r²SCAN predicts that Ba3Pd7Au2 (space group R-3m) has an optical dielectric constant (real part, 633 nm) of 1.2 and an absorptive part ε2 of the complex permittivity for 633 nm light of 22.
r²SCAN+U gives ZnCo(PO4)(OH) (space group P-1) an elastic tensor component C45 of 5.6 GPa, an elastic tensor component C46 of -7.4 GPa and an elastic tensor component C56 of -4.4 GPa.
r²SCAN predicts that USc3S6 (space group #11) has a U-projected spin moment magnitude from a calculation with spin-orbit coupling of 2.31 μ_B.
r²SCAN+rVV10 predicts that La6SnBi5 (space group C2/m) has a theoretical bandgap of 0.00 eV.